Crystal  Space group  Method  Result
Ti2GaZn3  R-3m, No. 166  DFT-r2SCAN  volume of the conventional unit cell (hexagonal axes) 268.1 Å³; number of formula units Z 3; volume per atom 14.89 Å³
Zr6Ni2N  C2/m  DFT-r2SCAN  unit cell volume (Z = 2) 324.0 Å³